First-principles data

According to DFT-PBEsol, In4Pd3 [R-3m, No. 166] has a unit-cell volume (hexagonal axes, Z = 3) of 434.0 Å³.

According to PET-OMat-S (machine-learned potential), GdB3C3 [R3m, No. 160] has a volume of the unit cell (hexagonal axes) of 209.3 Å³ and a number of atoms in the cell of 21.

At the r²SCAN+U+rVV10 level, MnCd2KBr8 [P-1, No. 2] shows a conventional cell volume of 369.5 Å³ and a number of atoms in the cell of 12.

According to DFT-PBEsol, half-Heusler SnAuTm has a unit cell volume (12 atoms) of 296.2 Å³.

According to DFT-HSE06, MoSi2-type PdTi2 [I4/mmm, No. 139] has a cell volume V (Z = 2) of 95.12 Å³ and a volume per atom of 15.85 Å³.

According to DFT-r2SCAN, Sc3GaN4 [R-3m] has a cell volume (hexagonal axes, 24 atoms) of 260.8 Å³.

According to MACE-MPA-0 (machine-learned potential), TiFe2PbO6 [R3, No. 146] has a cell volume (hexagonal axes) of 361.8 Å³ and a number of atoms in the cell of 30.

According to DFT-PBEsol, zinc-blende AlN has a conventional cell volume (Z = 4) of 83.89 Å³ and a volume per atom of 10.49 Å³.